DFT results

## YbTaH<sub>7</sub> (P2<sub>1</sub>/m, No. 11)
HSE06 results
calculated band gap: 1.1 eV